Calculated properties

formula, space group, theory, result
RuLi2TeO6, "Pnn2, no. 34", r²SCAN, Curie point temperature 49 K; magnetic ordering temperature in the mean-field approximation 90 K; Curie–Weiss θ 90 K; spin-wave bandwidth 42 meV; spin-wave stiffness 49 meV Å²; exchange stiffness parameter 0.38 pJ/m
Y6Cu2Zn, Immm, r²SCAN, Curie point temperature 5.0 K; magnetic ordering temperature in the mean-field approximation 6.4 K; Curie–Weiss θ 5.5 K; spin-wave bandwidth 112 meV
CrYSbO6, "P-31c, no. 163", r2SCAN+U, Curie point temperature 18 K; magnetic ordering temperature in the mean-field approximation 23 K; Curie–Weiss θ 23 K; spin-wave bandwidth 8.1 meV; spin-wave stiffness 27 meV Å²; exchange stiffness parameter 0.20 pJ/m